Task: estimate the r2SCAN+rVV10 result for Na2AgSnCl8 (P-1).
Answer: magnetic moment 0.00 μ_B/atom

Q: What does r2SCAN+rVV10 give for NbWSe4 (P-6m2)?
A: The bulk modulus B is 50 GPa.

Task: estimate the r2SCAN+rVV10 result for the (010) NiRuTe4 surface (P21/c).
Answer: vacuum work function 4.59 eV

Q: What does r2SCAN+rVV10 give for the (211) Rh2Pd6ZnIn7 surface (Fd-3m)?
A: The surface energy σ is 1.39 J m⁻².